{"formula": "YNiSi", "sg": "Pnma", "xc": "r2SCAN", "magnetic moment per formula unit [μB]": 0.00}
{"formula": "lithium lead cadmium selenide (Li2PbCd13Se16)", "sg": "I-42m, #121", "xc": "r2SCAN", "total magnetic moment [μB/formula unit]": 0.00}
{"formula": "ZrTiPbO2", "sg": "Cmcm", "xc": "optB88-vdW", "remark": "another spin order may be lower", "magnetic moment [μB/formula unit]": 0.68}
{"formula": "Li2Ni2GeSi", "sg": "P4mm", "xc": "r2SCAN", "net magnetic moment [μB/formula unit]": 0.00}
{"formula": "HfSeS", "sg": "P3m1, #156", "xc": "r²SCAN+rVV10", "net moment [μB per formula unit]": 0.00}
{"formula": "Nb2Si3Sb", "sg": "P4mm, #99", "xc": "PBEsol", "net magnetic moment [μB per formula unit]": 0.00}
{"formula": "Li2CoF5", "sg": "C2/c", "xc": "PBE+U", "total spin moment [μB/formula unit]": 0.00}
{"formula": "TiMoCN", "sg": "P3m1, #156", "xc": "PBE", "remark": "another spin order may be lower", "net moment per formula unit [μB]": 0.77}
{"formula": "manganese tin selenide (MnSnSe4)", "sg": "P2/m, #10", "xc": "r²SCAN+rVV10", "remark": "other calculations of this phase find no net moment", "magnetic moment [μB per formula unit]": 2.96}
{"formula": "PdTaBO6", "sg": "P2/c, #13", "xc": "r2SCAN", "total spin moment per formula unit [μB]": 0.00}
{"formula": "TlPbZrTaO6", "sg": "R3m, #160", "xc": "r2SCAN", "total magnetic moment [μB per formula unit]": 0.00}
{"formula": "Sr2Al2TiGeO6(BO3)2", "sg": "P-3, #147", "xc": "r2SCAN", "total magnetic moment [μB/formula unit]": 0.00}
{"formula": "Lu2Y6Ge3I8", "sg": "P2/m, #10", "xc": "r²SCAN+rVV10", "total spin moment per formula unit [μB]": 0.00}
{"formula": "MnTiWO6", "sg": "P42nm", "xc": "r²SCAN+U", "total magnetic moment [μB/formula unit]": 0.00}
{"formula": "PbRuTeO6", "sg": "P312", "xc": "vdW-DF2", "remark": "other calculations of this phase find no net moment", "net moment [μB per formula unit]": 2.00}
{"formula": "intermetallic Ca5Pt2Bi", "sg": "I4/mcm, #140", "xc": "r2SCAN", "net moment [μB per formula unit]": 0.00}
{"formula": "intermetallic NdFe6Ga6", "sg": "Immm, #71", "xc": "r2SCAN", "remark": "4f moments left out", "net magnetic moment [μB/formula unit]": 13.44}
{"formula": "Hg2CdSeS2", "sg": "Cm, #8", "xc": "r2SCAN", "net magnetic moment per formula unit [μB]": 0.00}
{"formula": "manganese rhodium oxide (MnRhO4)", "sg": "P21, #4", "xc": "BEEF-vdW", "remark": "another spin order may be lower", "net magnetic moment per formula unit [μB]": 2.05}
{"formula": "intermetallic ScGa2", "sg": "Imma, #74", "xc": "r2SCAN", "magnetic moment per formula unit [μB]": 0.00}
{"formula": "lithium manganese oxide (Li4Mn2O5)", "sg": "Fddd, #70", "xc": "PBE+U", "total spin moment [μB/formula unit]": 0.00}
{"formula": "La2Co3Ge5", "sg": "Ibam", "xc": "r2SCAN", "magnetic moment [μB/formula unit]": 0.00}
{"formula": "Os15PdSi16", "sg": "R3", "xc": "r2SCAN", "total magnetic moment [μB/formula unit]": 0.00}
{"formula": "GeSb2O5", "sg": "Cmc21", "xc": "HSE06", "total spin moment [μB per formula unit]": 0.00}
{"formula": "ZnBe3Se3S", "sg": "Pmn21, #31", "xc": "r²SCAN+rVV10", "net moment per formula unit [μB]": 0.00}
{"formula": "Sc6AsS5", "sg": "C2/m, #12", "xc": "r2SCAN", "magnetic moment per formula unit [μB]": 0.00}
{"formula": "barium calcium tin telluride (Ba2CaSnTe4)", "sg": "P2/m, #10", "xc": "r2SCAN", "total spin moment [μB per formula unit]": 0.00}
{"formula": "BaSeCl6", "sg": "R-3m, #166", "xc": "r²SCAN+rVV10", "total magnetic moment per formula unit [μB]": 0.00}
{"formula": "barium tin arsenide (BaSn2As2)", "sg": "R-3m, #166", "xc": "rev-vdW-DF2", "net moment [μB per formula unit]": 0.00}
{"formula": "Na4(O2)(OH)2", "sg": "Cmce, #64", "xc": "r²SCAN+rVV10", "net magnetic moment [μB/formula unit]": 0.00}
{"formula": "BaZn3(NH2)3ClF4", "sg": "P1, #1", "xc": "HSE06", "net moment [μB per formula unit]": 0.00}
{"formula": "Be2(BO3)F", "sg": "R32, #155", "xc": "r2SCAN", "net magnetic moment per formula unit [μB]": 0.00}